Calculated properties

Crystal; Symmetry; Theory; Formation energy per atom [eV/atom]
Cs6Te2BrCl; P4mm, #99; r2SCAN+rVV10; -1.60
Li2B3N3I2; P321; rev-vdW-DF2; -1.28
Mg2Tl; P-62m, #189; DFT-r2SCAN; -0.06
KPt4SbTe3; C2/m, #12; DFT-r2SCAN; -0.48
UWCN; Pnma, #62; DFT-r2SCAN; -0.83
3R-AgGaO2; -; DFT-r2SCAN; -1.42
Ti3NbC4; Pm-3m, #221; DFT-PBEsol; -0.88
NbW; Pm-3m; DFT-PBEsol; -0.04
LaCu2; P6/mmm, #191; DFT-PBEsol; -0.17
Th2Re2Si2C; C2/m, #12; DFT-r2SCAN; -0.66
Y7Te8Br5; Cm, #8; r2SCAN+rVV10; -1.77
CsAg3Re4O16; C2, #5; DFT-r2SCAN; -1.54